Simulation summary

Calculations on an interstitial H atom in Ca2BiBr [R-3m, No. 166] with the study of a defect (r²SCAN+rVV10, against HSE06's band edges) yield an E_form (mid-gap Fermi level, growth conditions favoring the defect) of 0.56 eV and a formation energy of H_i⁺ at the VBM of 0.93 eV. Calculations on an interstitial H atom in barium antimonate (BaSb2O6) [P-31m, No. 162] with the study of a defect (r²SCAN, against HSE06's band edges) yield an E_form (mid-gap Fermi level, growth conditions favoring the defect) of 0.07 eV. With the study of a defect (r²SCAN, against HSE06's band edges), we obtain for a H interstitial in PrAlH6 [R-3m, No. 166] an E_form (mid-gap Fermi level, growth conditions favoring the defect) of 0.65 eV. Calculations on a substitutional K impurity at the Cd site in CdZn3Se4 [P-43m, No. 215] with the study of a defect (r²SCAN, against HSE06's band edges, with one trapped carrier's self-interaction removed) yield an E_form (mid-gap Fermi level, growth conditions favoring the defect) of 2.00 eV.